Within r²SCAN+U, NiCoAsO6 in P-31c, #163 is found to have a magnetic moment at the Ni site of 1.77 μ_B, a magnetic moment at the Co site of 0.91 μ_B and a magnetic moment at the O site of 0.19 μ_B.
Ca2Ni9Ga in Cmmm, #65 was studied in r2SCAN, where its magnetic moment at the Ca site equals -0.03 μ_B.
Ti2NiAl in P4/mmm, #123 was studied in r2SCAN, where its magnetic moment at the Ni site equals 0.23 μ_B.
CuMnTeO6 in Pc, #7 was studied in r²SCAN+U, where its magnetic moment at the Cu site equals -0.78 μ_B and its magnetic moment at the Mn site equals 2.67 μ_B.